First-principles data

orthorhombic BiPtSe in Pmn21, [001], [100] shear strain component = +0.75%
functional: PBEsol
calculated band gap: 0.00 eV
measured: unstrained BiPtSe (pyrite type): band gap 0 eV (a metal, no gap)

cubic scandia in Ia-3, zirconium-for-scandium substitution adjacent to a scandium monovacancy
functional: HSE06
remark: the host may rearrange around Zr_Sc–v_Sc(+2); the host may rearrange around v_Sc(+2); a lower state of v_Sc(+2) may be missing
binding energy of the complex for Fermi level at the host's own trapped hole's level (> 0 is attractive): -0.33 eV

cubic BaGd2O4 in Fd-3m, at T = 600 K
functional: r2SCAN
frequency at which the normalised accumulated lattice thermal conductivity reaches 50%: 39 cm^-1
frequency at which the normalised accumulated lattice thermal conductivity reaches 90%: 110 cm^-1

trigonal Bi4In2S9 in P-3c1, tin-for-indium substitution
functional: r2SCAN+rVV10 with HSE06 band edges
number of unpaired electrons (q = +1): 0.00
number of unpaired electrons (q = 0): 1
number of unpaired electrons (q = -1): 0.00

hexagonal Co4Ni3 in P63/m
functional: r2SCAN
mean energy for a set of vacant lattice sites: 1.69 eV

MgGa2Se2S2 in R-3m, Se vacancy
functional: HSE06
remark: further charges may be stable
ε(2+/0) − Ev: 0.86 eV
Ec − ε(2+/0): 1.52 eV
ε(0/1-) − Ev: 1.98 eV
Ec − ε(0/1-): 0.40 eV
ε(1-/2-) − Ev: 1.99 eV
Ec − ε(1-/2-): 0.39 eV

tetragonal Ag2AlGaS4 in I-4
functional: QSGW with the vertex
vertex-corrected QSGW band gap: 3.20 eV
minimum vertical gap Eg,dir at the vertex-corrected QSGW level: 3.20 eV

orthorhombic InNZr3 in Cmcm
functional: r2SCAN+rVV10
volume per atom: 18.4 Å³/atom